Simulation summary

According to r²SCAN+U, Fe5(PO4)4 (space group #2) has a mass per unit volume of 3.59 g/cm3 and an E_hull (compound itself excluded from the hull) of 20 meV per atom. At the DFT (r2SCAN) level, AgMn(SeO4)2 (space group #12) shows a T_ord (mean field) of 39 K, a Curie-Weiss temperature θCW of -40 K, a magnon bandwidth of 5.2 meV and a maximum magnon velocity v_max of 4.3 km s⁻¹. According to DFT (r2SCAN), Hf3MnAl3Si2 (space group P-62m) has a G of 91.2 GPa, a Young's modulus (Y) of 224 GPa, a Poisson's ratio ν of 0.23, a mass per unit volume of 8.27 g/cm3, a bulk modulus of 136 GPa and a universal elastic anisotropy index of 0.30. According to PET-OMat-S (machine-learned potential), FePd4Ni4 (space group #12) has a ΔEf of -0.01 eV per atom. At the MACE-MPA-0 (machine-learned potential) level, VTi2Si2C5 (space group #156) (+1.5% biaxial strain in the (11-20) plane) shows an E_strained − E_unstrained of 4.090 meV per atom and a mean biaxial stress (tension positive) of 3.673 GPa. At the HSE03+SOC level, Hf2CrIn (space group P4/mmm) shows a lowest ω_opt(Γ) (< 0 if imaginary) of 77.10 1/cm. At the N12 level, CrNiSe2 (space group P-31m) (remark: not the ground state) shows an average DOS within approximately ±0.4 eV of the Fermi level of 0.758 states/eV per atom, a spin polarisation near the Fermi level of -2.94 % and a largest on-site spin moment of 2.529 Bohr magnetons. According to MACE-MPA-0 (machine-learned potential), Ga3AlAs2Sb2 (space group #160) (+2% uniaxial strain along [1-100]) has a lowest ω_opt(Γ) (< 0 if imaginary) of 40.44 1/cm.